Calculated properties

With r2SCAN, we obtain for Hf3Zr3GeSi2 [P-62m, hexagonal] (remark: doubtful) a density of states within about 0.2 eV of the Fermi level of 0.480 states/eV per atom.

With r2SCAN+U, we obtain for K2Cu3CoF12 [P-1] a volume of 13.7 Å³ per atom.